First-principles data

Formula	Symmetry	Functional	Refractive indices for light polarised (across c)	Refractive indices for light polarised (along c)
Rb<sub>2</sub>Se<sub>2</sub>	P-62m	r2SCAN and r2SCAN+rVV10	1.715	1.997